First-principles data

At the r²SCAN+rVV10 level, RbLiZnCl4 [P21/m, No. 11] shows a hull distance of 26 meV atom⁻¹, an energy of cohesion of 3.23 eV per atom and a density ρ of 2.89 g/cm^3. At the r2SCAN meta-GGA level, Fr2RaP2O6 [R-3m, No. 166] shows a hull distance of 10 meV atom⁻¹, a density ρ of 6.16 g/cm^3 and a SOC-corrected formation energy of -2.543 eV per atom. At the r2SCAN meta-GGA level, monoclinic SrCrO4 shows a hull distance of 0.0 meV atom⁻¹, an energy of cohesion of 5.33 eV per atom and a density ρ of 3.94 g/cm^3. Experiment gives SrCrO4 (P21/c) a density of 3.84 g/cm³ (monoclinic). According to r2SCAN meta-GGA, Na2Cd(SO4)2 [C2/c, No. 15] has a hull distance of 0.0 meV atom⁻¹, an energy of cohesion of 4.23 eV per atom and a density ρ of 3.60 g/cm^3. At the r²SCAN+rVV10 level, CdC6O4Cl2·3H2O [C2/c, No. 15] shows a hull distance of 218 meV atom⁻¹, an energy of cohesion of 4.62 eV per atom and a density ρ of 2.59 g/cm^3. At the r2SCAN meta-GGA level, HgPu(PO4)2 [C2/m] shows a hull distance of 0.0 meV atom⁻¹, an energy of cohesion of 5.15 eV per atom, a density ρ of 5.61 g/cm^3 and a SOC-corrected formation energy of -2.389 eV per atom. According to r²SCAN+U, MgNi2Fe3Sb(PO4)6 [P1] has a hull distance of 76 meV atom⁻¹, a density ρ of 3.71 g/cm^3 and a SOC-corrected formation energy of -2.155 eV per atom. At the r2SCAN meta-GGA level, Sr4Zr4O11 [Pm, No. 6] shows a hull distance of 57 meV atom⁻¹, an energy of cohesion of 6.63 eV per atom and a density ρ of 5.32 g/cm^3. At the r2SCAN meta-GGA level, BaLa2GeN4 [Cmcm, No. 63] shows a hull distance of 51 meV atom⁻¹, an energy of cohesion of 5.17 eV per atom and a density ρ of 6.34 g/cm^3. At the r²SCAN+rVV10 level, Fr3KH4 [Cmmm, No. 65] shows a hull distance of 25 meV atom⁻¹, a density ρ of 4.87 g/cm^3 and a SOC-corrected formation energy of -0.227 eV per atom. At the r²SCAN+rVV10 level, BaCuScTeSe2 [Cmcm, No. 63] shows a hull distance of 40 meV atom⁻¹, an energy of cohesion of 4.66 eV per atom, a density ρ of 5.64 g/cm^3 and a SOC-corrected formation energy of -1.579 eV per atom. At the r2SCAN meta-GGA level, Hf3Pt3Sb4 [I-43d, No. 220] shows a hull distance of 100 meV atom⁻¹, an energy of cohesion of 5.42 eV per atom, a density ρ of 12.85 g/cm^3 and a SOC-corrected formation energy of -0.781 eV per atom.